Simulation summary

r2SCAN+rVV10 with HSE06 band edges gives a vacant gallium site in AlGaSb2 (R3m, No. 160) a number of unpaired electrons per defect of charge -1 of 0.00, a number of unpaired electrons per defect of charge -2 of 1 and a number of unpaired electrons per defect of charge -3 of 0.00.

r2SCAN+rVV10 with HSE06 band edges predicts that a native antimony interstitial in SbScSe3 (R3m, No. 160) (remark: further charges may be stable) has a number of unpaired electrons per defect of charge +3 of 0.00, a number of unpaired electrons per defect of charge -1 of 0.00 and a number of unpaired electrons per defect of charge -2 of 1.

r2SCAN with HSE06 band edges predicts that oxygen incorporated on the nitrogen sublattice in Mg3N4W (Pmn2_1, No. 31) (2a position with (x, y, z) = (0, 0.14, 0.6)) has a number of unpaired electrons per defect of charge +1 of 0.00, a number of unpaired electrons per defect of charge 0 of 1 and a number of unpaired electrons per defect of charge -1 of 0.00.

r2SCAN with HSE06 band edges gives antisite tantalum on the gallium sublattice in GaO5SrTa (C2/c, No. 15) (remark: further charges may be stable) a number of unpaired electrons per defect of charge +2 of 0.00, a number of unpaired electrons per defect of charge +1 of 1 and a number of unpaired electrons per defect of charge 0 of 0.00.

r2SCAN with HSE06 band edges predicts that chlorine incorporated on the oxygen sublattice in O9Te2V2 (P2_1/c, No. 14) (crystallographic site 4e, x/a = 0.19, y/b = 0.64, z/c = 0.95) has a number of unpaired electrons per defect of charge +1 of 0.00 and a number of unpaired electrons per defect of charge 0 of 1.

r2SCAN+rVV10 with HSE06 band edges gives zirconium incorporated on the lanthanum sublattice in GeLaSe4Tl (Pbca, No. 61) a number of unpaired electrons per defect of charge +1 of 0.00, a number of unpaired electrons per defect of charge 0 of 1 and a number of unpaired electrons per defect of charge -1 of 0.00.

r2SCAN with HSE06 band edges predicts that vanadium incorporated on the magnesium sublattice in AsMg2P3Si2 (C2, No. 5) has a number of unpaired electrons per defect of charge +1 of 2 and a number of unpaired electrons per defect of charge 0 of 3.

r2SCAN with HSE06 band edges predicts that a vacant gallium site in AlGaP2 (P-4m2, No. 115) (remark: further charges may be stable) has a number of unpaired electrons per defect of charge +3 of 0.00, a number of unpaired electrons per defect of charge +1 of 0.00, a number of unpaired electrons per defect of charge -1 of 2, a number of unpaired electrons per defect of charge -2 of 1 and a number of unpaired electrons per defect of charge -3 of 0.00.

r2SCAN with HSE06 band edges predicts that Fe on Ac's site in AcSF (P4/nmm) has a number of unpaired electrons per defect of charge +1 of 4, a number of unpaired electrons per defect of charge 0 of 5 and a number of unpaired electrons per defect of charge -1 of 4.

r2SCAN with HSE06 band edges predicts that niobium incorporated on the zirconium sublattice in Ca2HfO6Zr (P2_1/c, No. 14) (remark: further charges may be stable) has a number of unpaired electrons per defect of charge +1 of 0.00, a number of unpaired electrons per defect of charge 0 of 1, a number of unpaired electrons per defect of charge -1 of 2 and a number of unpaired electrons per defect of charge -2 of 3.

r2SCAN+rVV10 with HSE06 band edges gives zirconium incorporated on the molybdenum sublattice in 2H-molybdenum disulfide (P6_3/mmc, No. 194) a number of unpaired electrons per defect of charge 0 of 0.00, a number of unpaired electrons per defect of charge -1 of 1 and a number of unpaired electrons per defect of charge -2 of 0.00.

r2SCAN with HSE06 band edges predicts that a native magnesium interstitial in B2C2Mg (Cmce, No. 64) (remark: further charges may be stable) has a number of unpaired electrons per defect of charge +2 of 0.00 and a number of unpaired electrons per defect of charge +1 of 1.

r2SCAN+rVV10 with HSE06 band edges gives N on S's site in Ge4SeS3 (P-1) (site 2i at 0.21 0.69 0.15) (remark: further charges may be stable) a number of unpaired electrons per defect of charge 0 of 1 and a number of unpaired electrons per defect of charge -1 of 0.00.

r2SCAN+rVV10 with HSE06 band edges predicts that antisite sodium on the rubidium sublattice in NaRbS (P4/nmm, No. 129) has a number of unpaired electrons per defect of charge +1 of 1 and a number of unpaired electrons per defect of charge 0 of 0.00.

r2SCAN with HSE06 band edges gives a vacant tellurium site in Ag2Ga2S3Te (C2, No. 5) a number of unpaired electrons per defect of charge +2 of 0.00, a number of unpaired electrons per defect of charge 0 of 0.00, a number of unpaired electrons per defect of charge -1 of 1 and a number of unpaired electrons per defect of charge -2 of 0.00.

r2SCAN with HSE06 band edges gives Cr on Cd's site in Cd2Si2AsP3 (C2) a number of unpaired electrons per defect of charge +1 of 3, a number of unpaired electrons per defect of charge 0 of 4 and a number of unpaired electrons per defect of charge -1 of 5.

r2SCAN+rVV10 with HSE06 band edges predicts that H vacancy in C9H5CrNO4 (P21/c) (site 4e at 0.47 0.16 0.99) has a number of unpaired electrons per defect of charge +1 of 0.00, a number of unpaired electrons per defect of charge 0 of 1 and a number of unpaired electrons per defect of charge -1 of 0.00.

r2SCAN with HSE06 band edges gives barium incorporated on the cesium sublattice in beta-cesium sulfate (4c (0.01, 0.25, 0.2)) (remark: further charges may be stable) a number of unpaired electrons per defect of charge +1 of 0.00 and a number of unpaired electrons per defect of charge 0 of 1.

r2SCAN with HSE06 band edges predicts that N vacancy in Ca3B2N4 (Pnnm) (site 8h at 0.23 0.41 0.16) (remark: further charges may be stable) has a number of unpaired electrons per defect of charge +1 of 0.00 and a number of unpaired electrons per defect of charge 0 of 1.

r2SCAN with HSE06 band edges gives a native sodium interstitial in BNa3P2 (P2_1/c, No. 14) (remark: further charges may be stable) a number of unpaired electrons per defect of charge +1 of 0.00 and a number of unpaired electrons per defect of charge 0 of 1.

r2SCAN with HSE06 band edges predicts that a native boron interstitial in Al3BC3 (P6_3cm, No. 185) (remark: further charges may be stable) has a number of unpaired electrons per defect of charge +3 of 0.00, a number of unpaired electrons per defect of charge +2 of 1 and a number of unpaired electrons per defect of charge +1 of 0.00.

r2SCAN with HSE06 band edges predicts that N on O's site in Ga3AlO6 (R-3) (site 18f at 0.0 0.3 0.38) (remark: further charges may be stable) has a number of unpaired electrons per defect of charge +3 of 0.00, a number of unpaired electrons per defect of charge +2 of 1, a number of unpaired electrons per defect of charge +1 of 0.00, a number of unpaired electrons per defect of charge 0 of 1 and a number of unpaired electrons per defect of charge -1 of 0.00.

r2SCAN with HSE06 band edges predicts that Mg on Ba's site in BaMgO2 (Cmcm) has a number of unpaired electrons per defect of charge +1 of 1 and a number of unpaired electrons per defect of charge 0 of 0.00.

r2SCAN with HSE06 band edges gives Sr vacancy in Sr2Sc2(B2O5)(BO3)2 (P-1) (remark: further charges may be stable) a number of unpaired electrons per defect of charge -1 of 1 and a number of unpaired electrons per defect of charge -2 of 0.00.